According to AM05+U, MgSrCs2Br6 in Fm-3m, no. 225 has a volume per atom of 36.4 Å3/atom.

At the r2SCAN+rVV10 with HSE06 band edges level, Se-site F in Al2BiSe4 in P4/nnc, no. 126 (optimal growth conditions for forming the defect) (remark: further charges may be stable) shows a formation energy for E_F in the middle of the band gap of 1.42 eV.

According to r2SCAN+rVV10, a (102)-oriented surface of MgCl2·H2O in Pnma, no. 62 (terminated by a half-occupied layer of Cl over Cl) has a vertical relaxation of surface chlorine (negative towards the centre of the slab) of 0.00 Å.

According to r²SCAN, Pb2HgNpO6 in R3 has a calculated smallest valence-to-conduction band separation at the same k-point of 1.78 eV and a calculated band-gap energy (incl. SOC) of 1.65 eV.

At the r²SCAN level, RbMoF6 in R-3 shows a lowest zone-center optical phonon frequency (negative if imaginary) of -146.7 cm^-1.

At the GAM level, Pt5GeP in P4/mmm, no. 123 shows a bulk modulus B of 193 GPa.

At the PBE0-1/3 level, Bi3SbTe6 in R-3m (at 2 GPa) shows a calculated band gap of 1.38 eV.

At the r²SCAN level, ZnTi2ZrC in P4/mmm, no. 123 shows a Zr-site V_zz of -20.0 ×10²¹ V/m², an asymmetry parameter of the electric field gradient at Zr of 0.01, a magnitude of the Zr quadrupole coupling constant of 85.2 MHz, a maximum zirconium nuclear quadrupole resonance (NQR) frequency of 25.6 MHz, a Ti-site V_zz of -13.3 ×10²¹ V/m² and an asymmetry parameter of the electric field gradient at Ti of 0.04.

According to r²SCAN, a (10-10)-oriented surface of Ni4GdB in P6/mmm, no. 191 (terminated by NiB over 4 Ni) has a workfunction of 5.08 eV.

At the r²SCAN level, Al3Ba5F19 in I4/m, no. 87 (remark: has imaginary modes; without LO-TO splitting) shows a maximum zone-center phonon frequency (no LO-TO splitting) of 675 cm^-1.

At the r2SCAN+rVV10 level, Li3Tl3CdBr8 in R-3m shows a hull distance of 44 meV/atom, a cohesion energy of 2.92 eV/atom, a D_calc of 5.40 g cm⁻³ and a formation energy with SOC of -1.214 eV/atom.

At the r2SCAN+U level, Ni2MnF6 in P-31m shows an electron effective mass for density of states calculations of 4.5 m₀, an electron effective density of states (Nc) at 300 K of 2.4e+20 cm⁻³, an energy separation to the next conduction band of the same spin of 0.15 eV, an absolute energy difference between the majority- and minority-spin conduction band edges of 0.49 eV, a hole eff. mass of 6.3 m₀ and a hole density-of-states effective mass of 10 m₀.

According to r²SCAN, In2AuPd2Mg5 in P4/mbm, no. 127 has a number of 5p electrons per indium atom in filled states of 2.7 and a centroid of the occupied In 5p PDOS (E_F = 0) of -2.83 eV.

According to PBEsol, Pt-site Co (site 1 of 3) in Ga3Pt4Sr2As in C222, no. 21 (sublattice concentration 1/12) has a spin polarization near the Fermi level of -0.26 %, a net spin magnetisation per cell of 0.849 μ_B and a max. atomic spin moment m_s of 0.843 μ_B.

According to HSE06, Gd2BaCl8 in C2/m, no. 12 has a calculated smallest valence-to-conduction band separation at the same k-point of 5.16 eV.

According to HSE06, a (110)-oriented surface of ZnCuTi4 in P4/mmm, no. 123 (6.2-Å-thick slab) has a workfunction of 4.15 eV.

According to MACE-MPA-0 (machine-learned potential), InAuRhY in Pmmm, no. 47 (remark: doubtful: it relaxed to a cell whose proportions differ from the given one's by over 8%) has a lowest zone-center optical phonon frequency (negative if imaginary) of 48.37 cm^-1.

According to r2SCAN + spin-orbit coupling, MnNaCs2F6 in I4/mmm, no. 139 has a MCA constant of 0.69 MJ/m³, a MAE of 0.72 meV per magnetic atom, a μ₀H_K of 6.2 T, a magnetic hardness parameter √(K/(μ₀M_s²)) of 3.33, an upper bound on (BH)_max of 16 kJ/m³ and a spin magnetization of 0.28 T.

At the r²SCAN level, ordered Hf0.5Ti0.5CuSi2 in P4mm, no. 99 shows an unscreened Drude ħω_p of 3.90 eV, a smallest eigenvalue of the unscreened plasma frequency tensor of 3.43 eV, an energy of the lowest plasmon mode of 18.77 eV, an opaque-surface solar absorptance α_sol of 44 %, a luminous transmittance of a 10 nm thick film of 22 % and a hyperbolic window width of 0.00 eV.

According to r²SCAN, BaCl2F8 in I-4 has a VB1–VB2 splitting of 0.00 eV.

According to r²SCAN, HfSnAs2 in P-6m2 has a N(E_F) with SOC of 0.17 per eV per atom.

At the PBEsol+D3 level, SrLi2O2 in P-3m1, no. 164 shows a calculated band gap of 4.18 eV.

According to r²SCAN, stannite Cu2CdGeSe4 in I-42m has an ab-plane effective electron mass of 0.055 m₀ and an electron effective mass along c of 0.044 m₀.

At the r²SCAN level, YScMgAg in P4mm shows an unscreened Drude ħω_p of 3.68 eV, a smallest eigenvalue of the unscreened plasma frequency tensor of 2.86 eV, an energy of the lowest plasmon mode of 11.36 eV, a quasi-static Q_LSPR (−ε_1/ε_2) at 633 nm of 0.27, an opaque-surface solar absorptance α_sol of 43 % and a luminous transmittance of a 10 nm thick film of 36 %.

According to r²SCAN, In3Ca4Si in Pmm2, no. 25 has a rigidity modulus of 21.5 GPa, a Young's modulus of 54.4 GPa, a Poisson's ratio σ of 0.27, a D_calc of 3.80 g cm⁻³, a bulk modulus under hydrostatic loading of 38.2 GPa and an A_U of 1.8.

At the r²SCAN level, Al3ZnAg4Ca2 in P-4m2, no. 115 shows a calcium 3d density of states at the Fermi energy per eV per calcium atom of 0.59, a silver 4d density of states at the Fermi energy per eV per silver atom of 0.072, a zinc 3d density of states at the Fermi energy per eV per zinc atom of 0.008 and an aluminum 3p density of states at the Fermi energy per eV per aluminum atom of 0.80.

According to LDA, AuSr2Sb in Amm2, no. 38 has a volume per atom of 29.7 Å3/atom.

At the r2SCAN+rVV10 level, C18H16N2O2S2 in P-1 shows an E_form of -0.07 eV/atom.

According to HISS, NbW2C2N in Amm2 has a N(E) within ~0.2 eV of E_F of 0.049 states/eV per atom, a G_VRH of 309.3 GPa, a Hill-averaged Young's modulus of 744.4 GPa, a Poisson's ratio (Hill) of 0.203, a polycrystalline longitudinal sound velocity of 7.884 km/s and a v_t (polycrystal) of 4.811 km/s.

At the r²SCAN level, BaMgGa2Al2 in P-3m1 shows an Al-site V_zz of 1.29 ×10²¹ V/m², an asymmetry parameter of the electric field gradient at Al of 0.00, a magnitude of the Al quadrupole coupling constant of 4.56 MHz and a maximum aluminum nuclear quadrupole resonance (NQR) frequency of 1.37 MHz.

According to HSE06, Ti vacancy in anatase TiO2 in I41/amd (remark: the host may rearrange around v_Ti(0)) has a metastable (0/-) CTL above the VBM of 2.06 eV and a metastable (0/-) CTL below the CBM of 1.59 eV.

At the HSE06 level, Ga4BPAs4 in Imm2, no. 44 (under biaxial strain of -1% in the (100) plane) shows a volume per atom of 20.0 Å3/atom.